According to hybrid DFT (HSE06), FeAsTe [Pbca] has a computed band gap of 1.7 eV.